Computed values

According to r2SCAN meta-GGA, CaAgAlF<sub>6</sub> in P-31c has an E_above_hull of 61 meV/atom, an energy of cohesion of 4.88 eV per atom and a crystal density of 3.84 g/cm3.
According to r2SCAN+rVV10, ScPoBr in Pmmn has an E_above_hull of 32 meV/atom, an energy of cohesion of 4.17 eV per atom, a crystal density of 5.84 g/cm3 and a formation enthalpy with spin-orbit coupling of -1.390 eV per atom.
At the r2SCAN meta-GGA level, ordered HgGe<sub>0.5</sub>Si<sub>0.5</sub>P<sub>2</sub> in I-4 shows an E_above_hull of 4 meV/atom, an energy of cohesion of 2.94 eV per atom, a crystal density of 5.97 g/cm3 and a formation enthalpy with spin-orbit coupling of -0.086 eV per atom.
At the r2SCAN+rVV10 level, C<sub>10</sub>H<sub>8</sub>CuN<sub>2</sub>O<sub>6</sub>V<sub>2</sub> in P-1 shows an E_above_hull of 198 meV/atom, an energy of cohesion of 5.37 eV per atom and a crystal density of 2.32 g/cm3.
According to r2SCAN+rVV10, C<sub>9</sub>H<sub>7</sub>FO in P-1 has an E_above_hull of 209 meV/atom, an energy of cohesion of 5.21 eV per atom and a crystal density of 1.49 g/cm3.
At the r2SCAN meta-GGA level, Sr<sub>3</sub>ZnPtO<sub>6</sub> in R-3c shows an E_above_hull of 0.0 meV/atom, an energy of cohesion of 4.94 eV per atom, a crystal density of 6.87 g/cm3 and a formation enthalpy with spin-orbit coupling of -2.253 eV per atom.
According to r2SCAN+U, FeGa<sub>2</sub>F<sub>9</sub> in P-3m1 has an E_above_hull of 28 meV/atom and a crystal density of 3.71 g/cm3.
According to r2SCAN+rVV10, Sr<sub>3</sub>Ge<sub>2</sub>As<sub>4</sub> in C2/c has an E_above_hull of 11 meV/atom, an energy of cohesion of 3.87 eV per atom and a crystal density of 4.74 g/cm3.
At the r2SCAN meta-GGA level, Na<sub>6</sub>GaP<sub>3</sub> in P-1 shows an E_above_hull of 0.0 meV/atom, an energy of cohesion of 2.49 eV per atom and a crystal density of 2.21 g/cm3.
At the r2SCAN+rVV10 level, Ge<sub>2</sub>Br<sub>3</sub>F in C2/m shows an E_above_hull of 72 meV/atom, an energy of cohesion of 3.15 eV per atom and a crystal density of 3.87 g/cm3.
According to r2SCAN+U, Rb<sub>2</sub>RaU<sub>2</sub>O<sub>7</sub> in I4/mmm has an E_above_hull of 0.0 meV/atom and a crystal density of 7.36 g/cm3.
At the r2SCAN+rVV10 level, C<sub>10</sub>H<sub>6</sub>N<sub>2</sub>O<sub>6</sub>Re<sub>2</sub> in P2<sub>1</sub>/m shows an E_above_hull of 320 meV/atom, an energy of cohesion of 5.52 eV per atom, a crystal density of 3.17 g/cm3 and a formation enthalpy with spin-orbit coupling of -0.372 eV per atom.